Calculations on rock-salt TaC (space group Fm-3m) (+0.75% shear strain between [001] and [110]) with r²SCAN-L yield a density of states N(E) averaged over approximately EF ± 0.2 eV of 0.319 states/eV per atom, a ⟨vF⟩ of 9.359 10⁵ m/s, a strain energy of 0.352 meV per atom and a shear stress τ of 1.410 GPa.
With LAK, we obtain for TaRu5 (space group #189) a density of states N(E) averaged over approximately EF ± 0.2 eV of 1.082 states/eV per atom.
With DFT (PBEsol), we obtain for the (10-10) surface of KCoCl3 (space group P63/mmc) (17.7 Å film) a density of states N(E) averaged over approximately EF ± 0.2 eV of 0.870 states/eV per atom, a spin polarisation in the vicinity of the Fermi level of -92.40 % and a largest on-site spin moment of 2.452 Bohr magnetons.
With TASK, we obtain for VMoS4 (space group #38) (on the lattice of WMoS4) a density of states N(E) averaged over approximately EF ± 0.2 eV of 0.417 states/eV per atom.
With HSE12, we obtain for Cs2HgF5 (space group #123) a density of states N(E) averaged over approximately EF ± 0.2 eV of 0.562 states/eV per atom, a VRH shear modulus G of 7.00 GPa, a VRH-averaged elastic modulus E of 18.31 GPa, a second-order elastic constant C11 of 23.57 GPa, a second-order elastic constant C12 of 6.04 GPa and a second-order elastic constant C13 of 10.02 GPa.
Calculations on Ca4Cu (space group Pm-3m) with DFT (LDA) yield a density of states N(E) averaged over approximately EF ± 0.2 eV of 0.998 states/eV per atom.
With WC, we obtain for Ti2Fe (space group #139) (+0.5% biaxial strain in the (110) plane) a density of states N(E) averaged over approximately EF ± 0.2 eV of 1.233 states/eV per atom and a ⟨vF⟩ of 2.369 10⁵ m/s.
Calculations on GeSiC (space group P3m1) (at 3 GPa) with r²SCAN-L yield a density of states N(E) averaged over approximately EF ± 0.2 eV of 0.183 states/eV per atom.
With DFT (PBEsol), we obtain for Au5Se (space group P-62m) a density of states N(E) averaged over approximately EF ± 0.2 eV of 0.186 states/eV per atom, a VRH shear modulus G of 22.36 GPa, a VRH-averaged elastic modulus E of 63.88 GPa, a second-order elastic constant C11 of 181.5 GPa, a second-order elastic constant C12 of 140.2 GPa and a second-order elastic constant C13 of 124.4 GPa.
With r²SCAN+rVV10, we obtain for V4MoC4 (space group #87) a density of states N(E) averaged over approximately EF ± 0.2 eV of 0.472 states/eV per atom.
With rev-vdW-DF2+SOC, we obtain for TiMnTe4 (space group P-3m1) a density of states N(E) averaged over approximately EF ± 0.2 eV of 0.606 states/eV per atom, a largest on-site spin moment of 2.780 Bohr magnetons and a magnitude of the largest atomic orbital magnetic moment of 0.074 Bohr magnetons.
Calculations on Ca3AlO (space group #221) (-0.5% uniaxial strain along [110]) with DFT (r2SCAN) yield a density of states N(E) averaged over approximately EF ± 0.2 eV of 0.637 states/eV per atom.
Calculations on TiAl8 (space group #139) with rev-vdW-DF2 yield a density of states N(E) averaged over approximately EF ± 0.2 eV of 0.559 states/eV per atom.
With HISS, we obtain for Cu4Si (space group I4/m) (+2.25% uniaxial strain along [001]) a density of states N(E) averaged over approximately EF ± 0.2 eV of 0.180 states/eV per atom, a strain energy of 2.311 meV per atom and a σ (uniaxial, tension positive) of 2.632 GPa.
With DFT (LDA), we obtain for NbRuIrCo (space group Pmmm) (at 3 GPa) a density of states N(E) averaged over approximately EF ± 0.2 eV of 0.859 states/eV per atom and a ⟨vF⟩ of 4.094 10⁵ m/s.
Calculations on TaNb2Mo3 (space group #10) (-1.5% biaxial strain in the (001) plane, other dimensions held) with rMS-RPBEl yield a density of states N(E) averaged over approximately EF ± 0.2 eV of 0.614 states/eV per atom.
Calculations on Pt7Cu (space group Fm-3m) (at 5 GPa) with DFT (r2SCAN) yield a density of states N(E) averaged over approximately EF ± 0.2 eV of 1.134 states/eV per atom.
Calculations on CaAuSb (space group P63mc) (+0.8% biaxial strain in the (10-10) plane) with hybrid DFT (HSE06) yield a density of states N(E) averaged over approximately EF ± 0.2 eV of 0.021 states/eV per atom.
With HSEsol, we obtain for a (11-20)-cut slab of Pt7Ni2 (about 7 Å thick ({211} on the underlying cubic axes)) a density of states N(E) averaged over approximately EF ± 0.2 eV of 0.582 states/eV per atom, a spin polarisation in the vicinity of the Fermi level of -29.64 % and a largest on-site spin moment of 1.472 Bohr magnetons.
Calculations on Ga2SbN2As (space group #156) (on the lattice of Ga2AlN2As) with SOGGA yield a density of states N(E) averaged over approximately EF ± 0.2 eV of 0.313 states/eV per atom.
With DFT (r2SCAN), we obtain for Ag5Au2 (space group C2/m) a density of states N(E) averaged over approximately EF ± 0.2 eV of 0.261 states/eV per atom.
Calculations on Pd8SeS (space group P-4) (-1.6% uniaxial strain along [100]) with DFT (r2SCAN) yield a density of states N(E) averaged over approximately EF ± 0.2 eV of 0.477 states/eV per atom, a strain energy of 1.552 meV per atom and a σ (uniaxial, tension positive) of -2.022 GPa.
Calculations on Hf2VN3 (space group Immm) with DFT (PBEsol) yield a density of states N(E) averaged over approximately EF ± 0.2 eV of 0.462 states/eV per atom, a spin polarisation in the vicinity of the Fermi level of 19.61 %, a VRH shear modulus G of 153.2 GPa, a VRH-averaged elastic modulus E of 385.4 GPa, a largest on-site spin moment of 1.013 Bohr magnetons and a Poisson's ratio (Voigt–Reuss–Hill average) of 0.258.
Calculations on Mo2Al3 (space group #139) with rev-vdW-DF2 (remark: doubtful) yield a density of states N(E) averaged over approximately EF ± 0.2 eV of 0.529 states/eV per atom.